Simulation summary

formula, space group, functional, remark, result
TaTe4 (tantalum tetratelluride), No. 124, PET-OMAD-S (machine-learned potential), -, cell volume V 288.4 Å³; number of atoms in the cell 10
ThTi2H6, No. 44, r2SCAN, -, cell volume V (Z = 4) 326.2 Å³
ZnBi, Pbca, PET-OMat-S (machine-learned potential), -, volume of the conventional unit cell (Z = 8) 452.4 Å³
Ag6ZnGa, No. 187, CHGNet 0.3.0 (machine-learned potential), -, unit-cell volume 139.5 Å³; number of formula units Z 1
BaIn2Te4, No. 66, PBEsol, -, unit cell volume 1025 Å³; number of atoms in the cell 28
Rh6CuNiGa8, No. 139, PBEsol, -, unit cell volume (Z = 2) 422.9 Å³
Mg2In, P-62m, PET-MAD-S 1.6 (machine-learned potential), doubtful: it relaxed to a cell whose proportions differ from the given one's by over 8%, unit cell volume (9 atoms) 200.9 Å³; volume per atom 22.32 Å³
LuYN2, No. 166, HSEsol, -, volume of the conventional unit cell (hexagonal axes) 164.3 Å³; number of formula units Z 3
In4AlAs5, R3m, AM05, -, "cell volume V (hexagonal axes, 30 atoms) 818.1 Å³"
InSe (indium monoselenide), No. 8, vdW-DF2, -, cell volume V 270.5 Å³; number of formula units Z 4
Ni6AlGe, P4/mmm, PBE, -, volume of the conventional unit cell 91.23 Å³; number of formula units Z 1; volume per atom 11.40 Å³
La6UO12, No. 148, HSE06, -, unit cell volume (hexagonal axes) 942.2 Å³; number of atoms in the cell 57
infinite-layer CaFeO2, No. 123, r²SCAN+rVV10, -, conventional cell volume 46.76 Å³; number of formula units Z 1
AuPbBi, No. 156, HSE06, doubtful: it relaxed to a cell whose proportions differ from the given one's by over 8%, volume of the conventional unit cell 89.64 Å³; number of atoms in the cell 3; volume per atom 29.88 Å³
Tl3CO3F, P63/m, SG4, -, volume of the unit cell 291.8 Å³; number of atoms in the cell 16
CsCu4P3, R-3m, r²SCAN+D3(BJ)-ATM, -, volume of the conventional unit cell (hexagonal axes) 437.9 Å³; number of formula units Z 3; volume per atom 18.24 Å³